First-principles data

We ran WC on ZnInGaSe3Te [No. 1] and found that its conventional cell volume (7 atoms) is 190.4 Å³.

We ran r²SCAN+rVV10 on C7H7ClN2S [No. 2] and found that its conventional cell volume is 400.0 Å³, its number of formula units Z is 2 and its volume per atom is 11.11 Å³.

We ran HSE on HfScCo [Ima2] and found that its conventional cell volume (Z = 4) is 217.7 Å³ and its volume per atom is 18.14 Å³.

When LaZnSi [No. 22] is calculated with GGA-PBEsol, the conventional cell volume is 517.0 Å³, the number of formula units Z is 8 and the volume per atom is 21.54 Å³.

When elemental antimony [No. 229] is calculated with r²SCAN, the conventional cell volume (2 atoms) is 53.72 Å³.

We ran GGA-PBEsol on gamma-caesium tin bromide and found that its conventional cell volume is 715.4 Å³ and its number of formula units Z is 4.

When K2Si5S11 [No. 1] is calculated with r²SCAN, the conventional cell volume is 421.0 Å³ and the number of formula units Z is 1.

When RbH2PO4 [I-42d] is calculated with HSE, the conventional cell volume (32 atoms) is 427.2 Å³ and the volume per atom is 13.35 Å³.

We ran SevenNet-l3i5 (machine-learned potential) on shandite-type Ni3Tl2S2 and found that its conventional cell volume (hexagonal axes) is 378.7 Å³, its number of atoms in the cell is 21 and its volume per atom is 18.03 Å³.

When γ-caesium lead triiodide is calculated with PET-OMat-S (machine-learned potential), the conventional cell volume is 969.7 Å³ and the number of atoms in the cell is 20.

We ran r²SCAN on Zr5BSb3 [No. 193] and found that its conventional cell volume (18 atoms) is 361.6 Å³ and its volume per atom is 20.09 Å³.

We ran r²SCAN on V2RhIr5 [No. 123] and found that its conventional cell volume (8 atoms) is 110.1 Å³.